Al$_{5}$Ti$_{3}$N$_{8}$ [R-3m] by r2SCAN => unit cell volume (hexagonal axes) 421.9 Å³, number of formula units Z 3